{"formula": "La5Zn4Ga", "sg": "P4/mmm", "xc": "r²SCAN", "Ga 4s orbital occupancy per atom": 1.2, "band center ε_4s − EF of occupied Ga states [eV]": -5.90, "Ga 4p orbital occupancy per atom": 1.9, "band center ε_4p − EF of occupied Ga states [eV]": -1.42}
{"formula": "La4Pd9Al24", "sg": "P-1", "xc": "r²SCAN", "Al 3p orbital occupancy per atom": 2.1, "band center ε_3p − EF of occupied Al states [eV]": -3.37}
{"formula": "KSb2O4(PO4)", "sg": "C2/c", "xc": "r²SCAN", "P 3p orbital occupancy per atom": 1.1, "centre of gravity of the occupied P 3p states with respect to the top of the valence band [eV]": -5.50, "O 2p orbital occupancy per atom": 5.1, "centre of gravity of the occupied O 2p states with respect to the top of the valence band [eV]": -2.48}
{"formula": "La2AgZn16", "sg": "R3m", "xc": "r²SCAN", "Zn 3d orbital occupancy per atom": 10, "band center ε_3d − EF of occupied Zn states [eV]": -7.59}
{"formula": "La6Ge2Te3S", "sg": "C2/m", "xc": "r2SCAN+rVV10", "La 5d orbital occupancy per atom": 2.0, "band center ε_5d − EF of occupied La states [eV]": -2.67, "La 4f orbital occupancy per atom": 0.2, "band center ε_4f − EF of occupied La states [eV]": -1.99, "Ge 4s orbital occupancy per atom": 1.3, "band center ε_4s − EF of occupied Ge states [eV]": -7.64}
{"formula": "HfPd5In4", "sg": "P4/mmm", "xc": "r²SCAN", "In 5p orbital occupancy per atom": 2.1, "band center ε_5p − EF of occupied In states [eV]": -3.75}
{"formula": "Sr2Pd2Ge", "sg": "C2/c", "xc": "r²SCAN", "Pd 4d orbital occupancy per atom": 9.5, "band center ε_4d − EF of occupied Pd states [eV]": -3.14, "Ge 4s orbital occupancy per atom": 1.6, "band center ε_4s − EF of occupied Ge states [eV]": -8.47, "Ge 4p orbital occupancy per atom": 3.4, "band center ε_4p − EF of occupied Ge states [eV]": -2.60}
{"formula": "GdH2Cl", "sg": "R-3m", "xc": "r2SCAN+rVV10", "Gd 5d orbital occupancy per atom": 1.9, "Gd 4f orbital occupancy per atom": 7.1, "centre of gravity of the occupied Gd 4f states with respect to the top of the valence band [eV]": -4.76, "H 1s orbital occupancy per atom": 1.2, "centre of gravity of the occupied H 1s states with respect to the top of the valence band [eV]": -3.60, "Cl 3p orbital occupancy per atom": 5.3}
{"formula": "VZn5", "sg": "Cmmm", "xc": "r²SCAN", "V 3d orbital occupancy per atom": 4.4, "band center ε_3d − EF of occupied V states [eV]": -1.72, "Zn 3d orbital occupancy per atom": 10, "band center ε_3d − EF of occupied Zn states [eV]": -7.91}
{"formula": "Y3Pd2Cu4", "sg": "C2/m", "xc": "r²SCAN", "Y 4d orbital occupancy per atom": 2.0, "band center ε_4d − EF of occupied Y states [eV]": -2.52, "Pd 4d orbital occupancy per atom": 9.4, "band center ε_4d − EF of occupied Pd states [eV]": -3.39, "Cu 3d orbital occupancy per atom": 9.7, "band center ε_3d − EF of occupied Cu states [eV]": -3.11}
{"formula": "Hf4Bi2SbP", "sg": "P-3m1", "xc": "r²SCAN", "Hf 5d orbital occupancy per atom": 3.2, "band center ε_5d − EF of occupied Hf states [eV]": -2.84, "Bi 6s orbital occupancy per atom": 1.6, "band center ε_6s − EF of occupied Bi states [eV]": -11.53, "Bi 6p orbital occupancy per atom": 3.6, "band center ε_6p − EF of occupied Bi states [eV]": -3.14}
{"formula": "LaNiCuZn", "sg": "R3m", "xc": "r²SCAN", "La 5d orbital occupancy per atom": 2.5, "band center ε_5d − EF of occupied La states [eV]": -2.34, "La 4f orbital occupancy per atom": 0.2, "band center ε_4f − EF of occupied La states [eV]": -1.87, "Ni 3d orbital occupancy per atom": 9.0, "band center ε_3d − EF of occupied Ni states [eV]": -1.77}